## In3 La3 Pd2 (C2/m)
DFT (r2SCAN) results
5s orbital population per In atom (occupied states): 1.2
occupied In 5s band centre relative to E_F: -5.54 eV
5p orbital population per In atom (occupied states): 2.0
occupied In 5p band centre relative to E_F: -1.84 eV

## Bi2 Cr1 O6 Sc1 (P2₁/c)
r²SCAN+U results
Bi-site V_zz: -13.6 ×10²¹ V/m²
electric field gradient asymmetry η at the bismuth nucleus: 0.19
magnitude of e²qQ/h at the Bi site: 138 MHz
highest Bi NQR frequency: 23.0 MHz
Sc-site V_zz: 0.53 ×10²¹ V/m²
electric field gradient asymmetry η at the scandium nucleus: 0.82